Simulation summary

ScHf3Ni4 in Pm, No. 6 / r2SCAN meta-GGA / permittivity at 633 nm (ε1) 0.58 / permittivity at 633 nm (ε2) 22
PaSi2 in P6/mmm, No. 191 / r2SCAN meta-GGA / permittivity at 633 nm (ε1) -2.4 / permittivity at 633 nm (ε2) 14
HfZrNb2Ge2 in I4mm / r2SCAN meta-GGA / permittivity at 633 nm (ε1) 4.1 / permittivity at 633 nm (ε2) 25
CaPdSn6 in Amm2, No. 38 / r2SCAN meta-GGA / permittivity at 633 nm (ε1) -20 / permittivity at 633 nm (ε2) 28
Ca2In8Bi in P4/mmm, No. 123 / r2SCAN meta-GGA / permittivity at 633 nm (ε1) -21 / permittivity at 633 nm (ε2) 19
Sc6InAs2Te3 in C2/m, No. 12 / r2SCAN meta-GGA / permittivity at 633 nm (ε1) 3.9 / permittivity at 633 nm (ε2) 9.4
Sr2HgBi2 in Cmc2_1, No. 36 / r2SCAN+rVV10 / permittivity at 633 nm (ε1) 19 / permittivity at 633 nm (ε2) 15
Ru2ZnP in Cmcm, No. 63 / r2SCAN meta-GGA / permittivity at 633 nm (ε1) 7.0 / permittivity at 633 nm (ε2) 16